First-principles data

[rev-vdW-DF2] OsO2BrCl (Fmm2) (remark: doubtful: it relaxed to a cell whose proportions differ from the given one's by over 8%): unit cell volume (Z = 12) = 1200 Å³
[r²SCAN+rVV10] BeWO4N2 (P63mc): unit cell volume (16 atoms) = 238.2 Å³, volume per atom = 14.89 Å³
[r2SCAN meta-GGA] monoclinic BiGaO3 (Pc): unit cell volume = 130.5 Å³, number of atoms in the cell = 10
[MS0] tetragonal CsAgI2 (P4/nmm): unit cell volume (Z = 2) = 348.0 Å³
[HSE06 hybrid DFT] BaAcGe3 (Fmmm): unit cell volume = 1247 Å³, number of atoms in the cell = 40
[r2SCAN meta-GGA] tetragonal Ba2Cu3O4I2 (I4/mmm): unit cell volume = 497.2 Å³, number of formula units Z = 2
[r²SCAN+D4] monoclinic In2AlGaP2Sb2 (Pm): unit cell volume = 215.1 Å³, number of formula units Z = 1
[r2SCAN meta-GGA] tetragonal Ti4WSi3 (I4/mcm): unit cell volume = 483.8 Å³, number of formula units Z = 4
[SevenNet-0+D3(BJ) (machine-learned potential)] NaH2I (P21/m): unit cell volume = 183.4 Å³, number of formula units Z = 2
[r2SCAN meta-GGA] tetragonal LuAsO4 (I41/amd): unit cell volume (Z = 4) = 301.7 Å³, volume per atom = 12.57 Å³
[r2SCAN meta-GGA] orthorhombic NaLiBe2N2 (Aea2): unit cell volume = 260.2 Å³, number of atoms in the cell = 24, volume per atom = 10.84 Å³
[DFT (PBEsol)] orthorhombic Pd2GeSi (Pmn21): unit cell volume (8 atoms) = 121.4 Å³